Calculated properties

hexagonal Sc6AlBi2 (space group P-62m, No. 189) by r2SCAN => Bader volume averaged over Sc sites 15.3 Å³, Bader volume averaged over Al sites 39.0 Å³, Bader volume averaged over Bi sites 43.4 Å³